First-principles data

r2SCAN+rVV10 run on UAgBa3S6 (R-3c) finished: one-dimensional rms displacement of Ag atoms at 0 K = 0.082 Å, one-dimensional rms displacement of Ba atoms at 0 K = 0.041 Å, one-dimensional rms displacement of U atoms at 0 K = 0.030 Å, one-dimensional rms displacement of S atoms at 0 K = 0.058 Å
r2SCAN+rVV10 run on Cd2Ba2As3 (C2/m) finished: one-dimensional rms displacement of Ba atoms at 0 K = 0.040 Å, one-dimensional rms displacement of Cd atoms at 0 K = 0.044 Å, one-dimensional rms displacement of As atoms at 0 K = 0.044 Å
r2SCAN+rVV10 run on Bi2Ni (C2/m) finished: one-dimensional rms displacement of Ni atoms at 0 K = 0.047 Å, one-dimensional rms displacement of Bi atoms at 0 K = 0.036 Å
r2SCAN+U run on MoO2 (Fm-3m) finished: one-dimensional rms displacement of Mo atoms at 0 K = 0.028 Å, one-dimensional rms displacement of O atoms at 0 K = 0.047 Å
r2SCAN meta-GGA run on BaGd2PdO5 (P4/mbm) finished: one-dimensional rms displacement of Ba atoms at 0 K = 0.037 Å, one-dimensional rms displacement of Gd atoms at 0 K = 0.031 Å, one-dimensional rms displacement of Pd atoms at 0 K = 0.031 Å, one-dimensional rms displacement of O atoms at 0 K = 0.061 Å
r2SCAN meta-GGA run on 3C-metallic silver finished: one-dimensional rms displacement of Ag atoms at 0 K = 0.041 Å
r2SCAN+U run on TiNiTeO6 (P-31c) finished: one-dimensional rms displacement of Ni atoms at 0 K = 0.042 Å, one-dimensional rms displacement of Ti atoms at 0 K = 0.041 Å, one-dimensional rms displacement of Te atoms at 0 K = 0.029 Å, one-dimensional rms displacement of O atoms at 0 K = 0.052 Å
r2SCAN+rVV10 run on Bi2O2(TeO3) (Aem2) finished: one-dimensional rms displacement of Bi atoms at 0 K = 0.033 Å, one-dimensional rms displacement of Te atoms at 0 K = 0.036 Å, one-dimensional rms displacement of O atoms at 0 K = 0.068 Å
r2SCAN+U run on SnSc2FeO6 (P1) finished: one-dimensional rms displacement of Fe atoms at 0 K = 0.043 Å, one-dimensional rms displacement of Sc atoms at 0 K = 0.041 Å, one-dimensional rms displacement of Sn atoms at 0 K = 0.031 Å, one-dimensional rms displacement of O atoms at 0 K = 0.054 Å